DFT results

LuNi2B2C (I4/mmm) | r2SCAN | volume of the unit cell: 124.8 Å³ | number of formula units Z: 2
AlB5N6 (Amm2) | GFN1-xTB (tight binding) (remark: doubtful: it relaxed to a cell whose proportions differ from the given one's by over 8%) | unit cell volume: 262.7 Å³ | number of formula units Z: 2 | volume per atom: 10.95 Å³
CaMnGeO4 (Pnma) | HSE06 | cell volume (28 atoms): 378.0 Å³
ReTc3 (P6_3/mmc, No. 194) | r2SCAN | unit cell volume (Z = 2): 114.6 Å³
rubidium magnesium trifluoride (Pm-3m, No. 221) | CHGNet 0.3.0 (machine-learned potential) | conventional cell volume: 70.83 Å³ | number of formula units Z: 1
Fe3Ge (Pm-3m, No. 221) | r2SCAN | conventional cell volume: 49.16 Å³ | number of atoms in the cell: 4
TaSiC2 (P3m1, No. 156) | RPBE | unit cell volume: 101.1 Å³ | number of formula units Z: 2
TlBaAlTa2Si2O12 (P2_12_12_1, No. 19) | r2SCAN | cell volume: 1062 Å³ | number of atoms in the cell: 76
silver indium ditelluride (I-42d, No. 122) | WC | unit-cell volume: 539.4 Å³ | number of atoms in the cell: 16
La7Pt3 (P6_3mc, No. 186) | r2SCAN | unit-cell volume (Z = 2): 613.6 Å³
KLiZnTe2 (I-4m2) | r2SCAN | unit-cell volume: 287.0 Å³ | number of atoms in the cell: 10
W2Mo9 (C2/m, No. 12) | PBEsol | unit cell volume (Z = 2): 337.8 Å³
RbMoTeO6 (P312, No. 149) | PBEsol | unit cell volume: 152.1 Å³ | number of formula units Z: 1
PtPb (P63/mmc) | r2SCAN+D4 | conventional cell volume (4 atoms): 88.32 Å³
SnGeSi2O8 (P1, No. 1) | PBEsol | conventional cell volume: 195.8 Å³ | number of formula units Z: 1
cobalt(II) metavanadate (I4/mmm, No. 139) | r2SCAN+U | cell volume (Z = 4): 978.5 Å³
LaICl2 (P2_1/m, No. 11) | r2SCAN+rVV10 | cell volume V (Z = 2): 236.2 Å³
CsRbTlSb (Imm2, No. 44) | PET-OMat-S (machine-learned potential) | cell volume V (8 atoms): 363.6 Å³ | volume per atom: 45.45 Å³
Al5AsSb4 (I-4, No. 82) | r2SCAN | cell volume V: 561.6 Å³ | number of atoms in the cell: 20
SnGe15 (P3m1, No. 156) | LDA | unit cell volume: 360.0 Å³ | number of formula units Z: 1 | volume per atom: 22.50 Å³
HfTi3N4 (C2/m, No. 12) | PET-OMAD-S (machine-learned potential) | unit cell volume: 157.8 Å³ | number of formula units Z: 2
zinc-blende scandium mononitride | r2SCAN | unit cell volume (Z = 4): 115.6 Å³
HfW2S8 (P-3m1, No. 164) | vdW-DF2 | unit cell volume (11 atoms): 311.0 Å³ | volume per atom: 28.27 Å³
Cu3Si (Pm-3m) | r2SCAN | unit cell volume: 46.52 Å³ | number of atoms in the cell: 4 | volume per atom: 11.63 Å³